Computed values

Within r2SCAN, monoclinic Ag₂Cr₃TaS₈ in P2/m is found to have an electron effective mass along b of 0.41 mₑ, an electron effective mass at 21° from [101] of 2.3 mₑ and an electron effective mass me* at 22° from a of 5.9 mₑ.
orthorhombic Cs₂Zn₃O₄ in Ibam was studied in r²SCAN shifted to the HSE06 gap, where its refractive index na at 589 nm equals 1.93, its n (E ∥ b, λ = 589 nm) equals 1.91 and its RI at 589 nm (along c) equals 1.89.
rhombohedral TiP₂S₆ in R3 was studied in r²SCAN+rVV10 and r²SCAN, where its Fröhlich polaron constant α of conduction electrons equals 1.38, its stabilisation energy of the electron polaron equals 62 meV, its valence-band Fröhlich constant equals 1.07, its polaron binding energy Ep (holes) equals 47 meV and its averaged LO-phonon energy ELO equals 44 meV.
pyrochlore Hg₂Mn₂SF₆ was studied in r²SCAN+U, where its EFG asymmetry parameter η at the F site equals 0.63.